Simulation summary

La₂Rh₃Ga (space group R3̄m, No. 166) / DFT (r2SCAN) / formation energy -0.86 eV/atom
KBa2TaO5 (space group Immm) / DFT (r2SCAN) / formation energy -2.91 eV/atom
Li2VI3F (space group Immm) / DFT (PBEsol) / formation energy -1.25 eV/atom
UAl3 (space group Pm-3m) / r2SCAN, corrected for spin-orbit coupling / formation energy -0.29 eV/atom [experiment: formation enthalpy -108 kJ/mol (L12, 298 K)]
Bi₂Mg₁₀Te₇ (space group Imm2, No. 44) / r2SCAN+rVV10 / formation energy -0.80 eV/atom
CsK3Na2As2 (space group P3m1) / r2SCAN+rVV10 / formation energy -0.50 eV/atom
Ag₃AlTe₄ (space group I4̄2m, No. 121) / r2SCAN+rVV10 / formation energy -0.14 eV/atom
K₃NaAu₂Sb₂ (space group Pm, No. 6) / SevenNet-0 (machine-learned potential) / formation energy -0.51 eV/atom
CoIr₃Ga₄ (space group Im3̄m, No. 229) / DFT (r2SCAN) / formation energy -0.37 eV/atom
La₃Zn₂In (space group P4/mmm, No. 123) / DFT (r2SCAN) / formation energy -0.43 eV/atom
MgCdGe2As4 (space group C2), C2 order / DFT (PBEsol) / formation energy -0.14 eV/atom
LaPtSi₂ (space group Cmcm, No. 63) / DFT (r2SCAN) / formation energy -1.10 eV/atom
Li₂NiP₄O₁₂ (space group Cc, No. 9) / r2SCAN+U / formation energy -2.38 eV/atom
Ni4Rh4Zn (space group I4/mmm) / DFT (r2SCAN) / formation energy -0.04 eV/atom
LaGaN (space group Cmcm) / DFT (r2SCAN) / formation energy -1.10 eV/atom
ThPb (space group I41/amd) / DFT (PBEsol) / formation energy -0.28 eV/atom